Calculated properties

formula, symmetry, functional, wavenumber of the most intense infrared band [cm⁻¹], intensity of the strongest IR band [km/mol], total infrared intensity [km/mol], highest LO frequency of the IR-active modes [cm⁻¹]
NaMg₂V₃O₁₀, #2, DFT-r2SCAN, 687, 2957, 12663, 1033
BiO₂, #15, DFT-r2SCAN, 325, 666, 2929, 647
PdO₂, #58, DFT-r2SCAN, 647, 367, 1087, 694
Ca₂HoTaO₆, #14, DFT-r2SCAN, 269, 1439, 10836, 718
BaLa₂WO₇, #14, DFT-r2SCAN, 310, 1792, 12242, 791
SrMoO₄, #14, DFT-r2SCAN, 823, 856, 3322, 938
BaAg₂SiTe₃Se, #8, r²SCAN+rVV10 and r²SCAN, 400, 320, 1302, 411
ZnInCrS₄, #74, r²SCAN and PBEsol+U, 296, 632, 2342, 378
SrMnN2, P21/c, r²SCAN+U and HSE06, 628, 913, 3865, 711
Fe3(PO4)2(OH)2, P21/c, r²SCAN+U and HSE06, 1001, 1959, 17119, 3490
Ag₃CuS₂, #88, DFT-r2SCAN, 213, 266, 717, 380
LuBiO3, Pnma, DFT-r2SCAN, 324, 968, 4911, 595